First-principles data

Q: What does DFT-HSE06 give for a F vacancy (V$_{F}$) in tetragonal Pr$_4$Na$_5$Si$_4$O$_{16}$F (I$\bar{4}$) (remark: 4f levels left out)?
A: The transition level ε(0/+1) measured from the VBM is 4.93 eV, the transition level ε(0/+1) measured down from the CBM is 1.31 eV, the transition level ε(−1/0) measured from the VBM is 5.67 eV and the transition level ε(−1/0) measured down from the CBM is 0.57 eV.

Q: What does DFT-HSE06 give for a substitutional F impurity at the O site (F$_{O}$) in tetragonal scheelite bismuth vanadium tetraoxide?
A: The transition level ε(0/+1) measured from the VBM is 1.81 eV and the transition level ε(0/+1) measured down from the CBM is 1.48 eV.

Q: What does DFT-HSE06 give for an O vacancy (V$_{O}$) in rhombohedral Y$_2$BaK$_7$B$_{15}$O$_{30}$ (R32) (remark: further charges may be stable)?
A: The transition level ε(0/+2) measured from the VBM is 2.98 eV and the transition level ε(0/+2) measured down from the CBM is 3.20 eV.

Q: What does DD-RSH-CAM give for H_i in monoclinic AgSnO5P (#15) (remark: further charges may be stable)?
A: The transition level ε(−1/+1) measured from the VBM is 4.56 eV and the transition level ε(−1/+1) measured down from the CBM is 0.54 eV.

Task: estimate the r2SCAN with HSE06 band edges result for a N vacancy (V$_{N}$) in hexagonal MgNH (magnesium imide) (P6/m) (crystallographic position 6j, x/a = 0.14, y/b = 0.63, z/c = 0) (remark: further charges may be stable).
Answer: transition level ε(0/+1) measured from the VBM 3.39 eV and transition level ε(0/+1) measured down from the CBM 0.12 eV

Task: estimate the DFT-HSE06 result for a substitutional Co impurity at the Mg site (Co$_{Mg}$) in trigonal CaMg$_2$N$_2$ (calcium magnesium nitride) (P$\bar{3}$m1).
Answer: transition level ε(+1/+2) measured from the VBM 0.26 eV, transition level ε(+1/+2) measured down from the CBM 2.99 eV, transition level ε(0/+1) measured from the VBM 0.39 eV, transition level ε(0/+1) measured down from the CBM 2.87 eV, transition level ε(−1/0) measured from the VBM 2.66 eV and transition level ε(−1/0) measured down from the CBM 0.59 eV

Task: estimate the DFT-HSE06 result for an In vacancy (V$_{In}$) in monoclinic GaIn$_3$N$_4$ (Cm) (2a position with (x, y, z) = (0, 0, 0)) (remark: further charges may be stable).
Answer: transition level ε(+2/+3) measured from the VBM 0.92 eV, transition level ε(+2/+3) measured down from the CBM 0.10 eV, transition level ε(+1/+2) measured from the VBM 0.92 eV, transition level ε(+1/+2) measured down from the CBM 0.10 eV, transition level ε(0/+1) measured from the VBM 1.02 eV and transition level ε(0/+1) measured down from the CBM 0.00 eV

Q: What does DFT-HSE06 give for a substitutional Sb impurity at the Ge site (Sb$_{Ge}$) in triclinic Ca$_5$Ge$_3$O$_{11}$ (P$\bar{1}$) (on the 2i (0.21, 0.21, 0.02) site)?
A: The transition level ε(−1/+1) measured from the VBM is 3.23 eV and the transition level ε(−1/+1) measured down from the CBM is 1.96 eV.

Q: What does r2SCAN with HSE06 band edges give for a substitutional C impurity at the O site (C$_{O}$) in monoclinic PdSO$_4$ (palladous sulfate) (C2/c) (at (0.17, 0.06, 0.79), Wyckoff 8f) (remark: further charges may be stable)?
A: The transition level ε(+1/+2) measured from the VBM is 0.37 eV, the transition level ε(+1/+2) measured down from the CBM is 2.78 eV, the transition level ε(0/+1) measured from the VBM is 0.93 eV and the transition level ε(0/+1) measured down from the CBM is 2.23 eV.

Q: What does DFT-HSE06 give for interstitial Li in triclinic WO3 (P-1)?
A: The transition level ε(0/+1) measured from the VBM is 2.97 eV and the transition level ε(0/+1) measured down from the CBM is 0.00 eV.

Task: estimate the r2SCAN with HSE06 band edges result for interstitial O (O$_{i}$) in monoclinic SrGa$_2$O$_4$ (strontium gallate) (P2$_1$/c).
Answer: transition level ε(0/+1) measured from the VBM 1.41 eV, transition level ε(0/+1) measured down from the CBM 3.52 eV, transition level ε(−1/0) measured from the VBM 2.99 eV, transition level ε(−1/0) measured down from the CBM 1.94 eV, transition level ε(−2/−1) measured from the VBM 3.05 eV and transition level ε(−2/−1) measured down from the CBM 1.89 eV

Q: What does r2SCAN+rVV10 with HSE06 band edges give for interstitial Cl (Cl$_{i}$) in rhombohedral Cd$_3$HgCl$_8$ (R$\bar{3}$m)?
A: The transition level ε(0/+1) measured from the VBM is 1.77 eV, the transition level ε(0/+1) measured down from the CBM is 2.01 eV, the transition level ε(−1/0) measured from the VBM is 2.04 eV and the transition level ε(−1/0) measured down from the CBM is 1.74 eV.